Ti3C2Si MAX phase, at 1.5 GPa; r²SCAN; dilatation ΔV/V: -0.756 %
TlLaNa2I6 [R3, #146], at 3 GPa; r²SCAN; dilatation ΔV/V: -14.05 %
InB2N3 [P63/m], at 1 GPa; r2SCAN+rVV10; dilatation ΔV/V: -2.133 %